DFT results

With HSE06 + spin-orbit coupling, we obtain for conduction-band electrons in barium bismuth oxide (BaBi₂O₄) in C2/m a Seebeck coefficient at 900 K (doping 1e+18 per cm³) of -641 μV/K, a Seebeck coefficient at 900 K (doping 1e+19 per cm³) of -443 μV/K, a Seebeck coefficient at 900 K (doping 1e+20 per cm³) of -247 μV/K and a Seebeck coefficient at 900 K (doping 1e+21 per cm³) of -70 μV/K.

Calculations on conduction-band electrons in sodium indium double tungstate (NaInW₂O₈) in P2/c with HSE06 + spin-orbit coupling (remark: The electrons are so heavy that they may hop rather than move in bands, which the calculation assumes) yield a Seebeck coefficient at 900 K (doping 1e+18 per cm³) of -825 μV/K, a Seebeck coefficient at 900 K (doping 1e+19 per cm³) of -626 μV/K, a Seebeck coefficient at 900 K (doping 1e+20 per cm³) of -428 μV/K and a Seebeck coefficient at 900 K (doping 1e+21 per cm³) of -226 μV/K.